Simulation summary

* CuGeAsS (R3m), at 300 K: DFT-r2SCAN ω at 50% κ<sub>ph</sub> accumulation (100 nm grains) 71 cm^-1, ω at 90% κ<sub>ph</sub> accumulation (100 nm grains) 117 cm^-1
* Ti<sub>2</sub>Co<sub>3</sub>Ge (P6<sub>3</sub>/mmc): DFT-r2SCAN ε<sub>2</sub>^inter(0.5 eV) 80, ε<sub>2</sub>^inter(0.75 eV) 61, ε<sub>2</sub>^inter(1 eV) 53, ε<sub>2</sub>^inter(1.25 eV) 41, ε<sub>2</sub>^inter(1.5 eV) 31, ε<sub>2</sub>^inter(2 eV) 26
* ZnCrF<sub>6</sub> (R-3): r2SCAN+U ΔE<sub>f</sub> -2.64 eV atom⁻¹
* BaZnSi (P6<sub>3</sub>/mmc): r2SCAN with spin–orbit coupling (remark: The undoped crystal's own electrons and holes change the coefficient by 10 μV/K or more up to 10²¹ per cm³ at 300 K, up to 10²¹ at 600 K and up to 10²¹ at 900 K, and the second set's often at heavier doping and lower temperature too. Those values, of which some even have their sign reversed, hang on the overlap, and on giving electrons and holes the same relaxation time. r2SCAN can close a real gap. HSE06 gives these bands no gap) undoped Seebeck coefficient at 300 K -2 μV/K, undoped Seebeck coefficient at 600 K -2 μV/K, undoped Seebeck coefficient at 900 K 2 μV/K
* Ni<sub>2</sub>RuZnC (P4/mmm): DFT-r2SCAN average atomic basin volume of nickel from Bader analysis 10.8 Å3, average atomic basin volume of ruthenium from Bader analysis 14.8 Å3, average atomic basin volume of zinc from Bader analysis 11.9 Å3, average atomic basin volume of carbon from Bader analysis 7.6 Å3
* wurtzite gallium nitride, scandium-magnesium pair (Sc<sub>Ga</sub>–Mg<sub>Ga</sub>): DFT-HSE06 binding energy of the complex for Fermi energy at the valence band edge (> 0 is attractive) 0.02 eV, binding energy of the complex for Fermi energy at mid-gap (> 0 is attractive) 0.01 eV, binding energy of the complex for Fermi energy at the conduction band edge (> 0 is attractive) 0.01 eV, binding energy of the complex for neutral defects (> 0 is attractive) 0.02 eV
* Cd<sub>2</sub>CoC<sub>10</sub>N<sub>4</sub>O<sub>8</sub>H<sub>14</sub>Cl<sub>4</sub> (P-1): DFT-r2SCAN mean atomic volume 12.3 Å^3/atom
* PtAl<sub>6</sub>Si<sub>2</sub> (P-62m): DFT-r2SCAN ΔE<sub>f</sub> -0.24 eV atom⁻¹
* SnP<sub>4</sub>O<sub>12</sub> (C2/c): DFT-HSE06 calculated bandgap energy 5.75 eV
* ZrW<sub>2</sub>S<sub>5</sub>Se (Cm), at 3 GPa: rVV10 lowest Γ-point phonon frequency excluding acoustic modes (imaginary reported as negative) 46.59 cm^-1
* Sr<sub>6</sub>ON<sub>2</sub>F<sub>3</sub> (C2/m): DFT-r2SCAN (remark: metallic, and in good metals electrons carry most of the heat) Pugh's ductility index (B/G) 3.09, speed of longitudinal sound waves 4.26 km/s, transverse sound velocity 2.03 km/s, average sound velocity 2.28 km/s, Debye temperature 253 K, lower limit of lattice thermal conductivity 0.64 W m⁻¹ K⁻¹
* PtAg<sub>2</sub>Au<sub>4</sub> (C2/m): DFT-r2SCAN bulk resistivity times mean free path along the axis where the product is largest 21.0 ×10⁻¹⁶ Ω m²